Calculated properties

According to r²SCAN, Zn3SeS2 (Cc) has a Zn a-axis RMS displacement at 298 K of 0.105 Å, an RMS atomic displacement (Zn, b axis, 298 K) of 0.105 Å, an rms vibrational amplitude of zinc in the c direction at 298 K of 0.107 Å, a Se a-axis RMS displacement at 298 K of 0.091 Å, an RMS atomic displacement (Se, b axis, 298 K) of 0.091 Å and an rms vibrational amplitude of selenium in the c direction at 298 K of 0.094 Å.
According to r²SCAN, SrCuCr2O8 (P-1) has a Sr a-axis RMS displacement at 298 K of 0.129 Å, an RMS atomic displacement (Sr, b axis, 298 K) of 0.124 Å, an rms vibrational amplitude of strontium in the c direction at 298 K of 0.156 Å, a Cu a-axis RMS displacement at 298 K of 0.092 Å, an RMS atomic displacement (Cu, b axis, 298 K) of 0.082 Å and an rms vibrational amplitude of copper in the c direction at 298 K of 0.105 Å.
At the r²SCAN level, alpha-Ti$_{2}$Se shows a Ti a-axis RMS displacement at 298 K of 0.070 Å, an RMS atomic displacement (Ti, b axis, 298 K) of 0.068 Å, an rms vibrational amplitude of titanium in the c direction at 298 K of 0.071 Å, a Se a-axis RMS displacement at 298 K of 0.065 Å, an RMS atomic displacement (Se, b axis, 298 K) of 0.068 Å and an rms vibrational amplitude of selenium in the c direction at 298 K of 0.063 Å.
At the r²SCAN level, beta-NaFeO2-type ZnGeN$_{2}$ shows a Zn a-axis RMS displacement at 298 K of 0.071 Å, an RMS atomic displacement (Zn, b axis, 298 K) of 0.068 Å, an rms vibrational amplitude of zinc in the c direction at 298 K of 0.070 Å, a Ge a-axis RMS displacement at 298 K of 0.054 Å, an RMS atomic displacement (Ge, b axis, 298 K) of 0.054 Å and an rms vibrational amplitude of germanium in the c direction at 298 K of 0.054 Å.